Formula; Space group; Functional; Remark; Result
FeMo; P4/nmm, no. 129; EAM (force field); not the ground state; cell volume V (4 atoms) 54.95 Å³
Ag2HgSnSe3Te; Cm; GGA-PBEsol; -; "cell volume V 458.6 Å³; number of formula units Z 2; volume per atom 28.67 Å³"
Ba6NiMn; P-31c, no. 163; r²SCAN; not the ground state; "cell volume V 820.6 Å³; number of formula units Z 2"
In2GaAs2Sb; Imm2, no. 44; GGA-PBE; -; "cell volume V 357.4 Å³; number of formula units Z 2"